{"compound": "C6H2Cl3OTl", "space_group": "C2/c", "method": "r2SCAN+rVV10", "formation energy from the elements [eV/atom]": -0.24}
{"compound": "DyCu4Al8", "space_group": "I4/mmm", "method": "r2SCAN meta-GGA", "formation energy from the elements [eV/atom]": -0.34}